Ag1 Ge1 Te2 in Pmn2₁ / r²SCAN+rVV10 / distance to the convex hull: 90 meV atom⁻¹ / cohesive energy: 3.04 eV per atom / electronic DOS g(E_F): 0.47 per eV per atom / bare electronic specific heat coefficient γ: 4.40 mJ/(mol K²) / mass per unit volume: 6.20 g cm⁻³ / formation enthalpy with spin-orbit coupling: 0.024 eV per atom
Fe2 Yb1 in P6₃/mmc / r2SCAN / distance to the convex hull: 126 meV atom⁻¹ / cohesive energy: 3.67 eV per atom / electronic DOS g(E_F): 1.09 per eV per atom / bare electronic specific heat coefficient γ: 7.71 mJ/(mol K²) / mass per unit volume: 9.36 g cm⁻³ / formation enthalpy with spin-orbit coupling: 0.090 eV per atom
At1 Au5 Cs8 in I4̄ / r2SCAN / distance to the convex hull: 28 meV atom⁻¹ / electronic DOS g(E_F): 0.85 per eV per atom / bare electronic specific heat coefficient γ: 28.1 mJ/(mol K²) / mass per unit volume: 5.65 g cm⁻³ / formation enthalpy with spin-orbit coupling: -0.419 eV per atom
N1 Nb1 Ti4 in C2/c / r2SCAN / distance to the convex hull: 60 meV atom⁻¹ / cohesive energy: 5.66 eV per atom / electronic DOS g(E_F): 0.74 per eV per atom / bare electronic specific heat coefficient γ: 10.44 mJ/(mol K²) / mass per unit volume: 5.42 g cm⁻³
HfTi3C2Se2 in P3m1 / r2SCAN / distance to the convex hull: 11 meV atom⁻¹ / cohesive energy: 6.32 eV per atom / electronic DOS g(E_F): 0.23 per eV per atom / bare electronic specific heat coefficient γ: 4.24 mJ/(mol K²) / mass per unit volume: 7.44 g cm⁻³ / formation enthalpy with spin-orbit coupling: -1.230 eV per atom
Ba1 Mn3 O6 in C2/m / r²SCAN+U / distance to the convex hull: 57 meV atom⁻¹ / electronic DOS g(E_F): 0.13 per eV per atom / bare electronic specific heat coefficient γ: 3.1 mJ/(mol K²) / mass per unit volume: 5.64 g cm⁻³
B2 C1 Ir2 La1 in I4/mmm / r2SCAN / distance to the convex hull: 68 meV atom⁻¹ / cohesive energy: 7.00 eV per atom / electronic DOS g(E_F): 0.37 per eV per atom / bare electronic specific heat coefficient γ: 5.28 mJ/(mol K²) / mass per unit volume: 11.74 g cm⁻³ / formation enthalpy with spin-orbit coupling: -0.634 eV per atom
Na2ThPuF8 in I-4m2 / r2SCAN / distance to the convex hull: 44 meV atom⁻¹ / cohesive energy: 5.30 eV per atom / electronic DOS g(E_F): 0.06 per eV per atom / bare electronic specific heat coefficient γ: 1.8 mJ/(mol K²) / mass per unit volume: 6.27 g cm⁻³ / formation enthalpy with spin-orbit coupling: -3.734 eV per atom
CrFe2Rh2 in C2/c / r2SCAN / distance to the convex hull: 111 meV atom⁻¹ / cohesive energy: 4.82 eV per atom / electronic DOS g(E_F): 0.65 per eV per atom / bare electronic specific heat coefficient γ: 7.65 mJ/(mol K²) / mass per unit volume: 9.30 g cm⁻³
P2 Sc6 Se3 Si1 in C2/m / r2SCAN / distance to the convex hull: 18 meV atom⁻¹ / cohesive energy: 5.28 eV per atom / electronic DOS g(E_F): 0.33 per eV per atom / bare electronic specific heat coefficient γ: 9.5 mJ/(mol K²) / mass per unit volume: 4.14 g cm⁻³
Co3 Pt1 in I4/mmm / r2SCAN / distance to the convex hull: 51 meV atom⁻¹ / cohesive energy: 5.03 eV per atom / electronic DOS g(E_F): 0.80 per eV per atom / bare electronic specific heat coefficient γ: 7.48 mJ/(mol K²) / mass per unit volume: 12.71 g cm⁻³ / formation enthalpy with spin-orbit coupling: -0.061 eV per atom
La2 Ni2 Zn1 in C2/c / r2SCAN / distance to the convex hull: 0.0 meV atom⁻¹ / cohesive energy: 4.05 eV per atom / electronic DOS g(E_F): 0.66 per eV per atom / bare electronic specific heat coefficient γ: 7.75 mJ/(mol K²) / mass per unit volume: 7.52 g cm⁻³
Ga1 O6 Sr1 Te1 in P3̄1c / r2SCAN / distance to the convex hull: 122 meV atom⁻¹ / cohesive energy: 4.43 eV per atom / electronic DOS g(E_F): 0.86 per eV per atom / bare electronic specific heat coefficient γ: 18.36 mJ/(mol K²) / mass per unit volume: 5.07 g cm⁻³ / formation enthalpy with spin-orbit coupling: -1.760 eV per atom
Ca1 Mg6 Si2 in P4/mmm / r2SCAN / distance to the convex hull: 66 meV atom⁻¹ / cohesive energy: 2.58 eV per atom / electronic DOS g(E_F): 0.37 per eV per atom / bare electronic specific heat coefficient γ: 7.83 mJ/(mol K²) / mass per unit volume: 2.04 g cm⁻³
C4 Fe1 Y3 in Immm / r2SCAN / distance to the convex hull: 120 meV atom⁻¹ / cohesive energy: 6.23 eV per atom / electronic DOS g(E_F): 0.28 per eV per atom / bare electronic specific heat coefficient γ: 5.28 mJ/(mol K²) / mass per unit volume: 5.57 g cm⁻³
Ca3MnN4 in Pmn21 / r2SCAN / distance to the convex hull: 111 meV atom⁻¹ / cohesive energy: 4.43 eV per atom / electronic DOS g(E_F): 0.33 per eV per atom / bare electronic specific heat coefficient γ: 6.16 mJ/(mol K²) / mass per unit volume: 3.11 g cm⁻³
Al3 Ni1 V12 in Pmmm / r2SCAN / distance to the convex hull: 80 meV atom⁻¹ / cohesive energy: 4.64 eV per atom / electronic DOS g(E_F): 1.19 per eV per atom / bare electronic specific heat coefficient γ: 45.0 mJ/(mol K²) / mass per unit volume: 5.84 g cm⁻³
Mn2 Sn1 Ti2 in Cmmm / r2SCAN / distance to the convex hull: 166 meV atom⁻¹ / cohesive energy: 3.89 eV per atom / electronic DOS g(E_F): 0.74 per eV per atom / bare electronic specific heat coefficient γ: 8.75 mJ/(mol K²) / mass per unit volume: 6.24 g cm⁻³ / formation enthalpy with spin-orbit coupling: -0.072 eV per atom
Y4SnTe3 in I4/mmm / r²SCAN+rVV10 / distance to the convex hull: 0.0 meV atom⁻¹ / cohesive energy: 5.01 eV per atom / electronic DOS g(E_F): 0.39 per eV per atom / bare electronic specific heat coefficient γ: 7.28 mJ/(mol K²) / mass per unit volume: 6.08 g cm⁻³ / formation enthalpy with spin-orbit coupling: -1.459 eV per atom
YCoNi2 in R-3m / r2SCAN / distance to the convex hull: 56 meV atom⁻¹ / cohesive energy: 4.77 eV per atom / electronic DOS g(E_F): 0.85 per eV per atom / bare electronic specific heat coefficient γ: 8.00 mJ/(mol K²) / mass per unit volume: 7.67 g cm⁻³
Fe13Ge2 in P-1 / r2SCAN / distance to the convex hull: 11 meV atom⁻¹ / cohesive energy: 4.61 eV per atom / electronic DOS g(E_F): 0.51 per eV per atom / bare electronic specific heat coefficient γ: 17.8 mJ/(mol K²) / mass per unit volume: 8.07 g cm⁻³
ordered Ni₃Sn₀.₅Ge₀.₅ in P4/mmm / r2SCAN / distance to the convex hull: 9 meV atom⁻¹ / cohesive energy: 4.56 eV per atom / electronic DOS g(E_F): 0.49 per eV per atom / bare electronic specific heat coefficient γ: 4.60 mJ/(mol K²) / mass per unit volume: 9.57 g cm⁻³ / formation enthalpy with spin-orbit coupling: -0.180 eV per atom
ZrCo4Pd in F-43m / r2SCAN / distance to the convex hull: 64 meV atom⁻¹ / cohesive energy: 5.01 eV per atom / electronic DOS g(E_F): 1.04 per eV per atom / bare electronic specific heat coefficient γ: 14.70 mJ/(mol K²) / mass per unit volume: 9.14 g cm⁻³
Bi2 Se6 Ta3 in P6₃/mcm / r²SCAN+rVV10 / distance to the convex hull: 25 meV atom⁻¹ / cohesive energy: 4.95 eV per atom / electronic DOS g(E_F): 0.35 per eV per atom / bare electronic specific heat coefficient γ: 9.0 mJ/(mol K²) / mass per unit volume: 8.62 g cm⁻³ / formation enthalpy with spin-orbit coupling: -0.754 eV per atom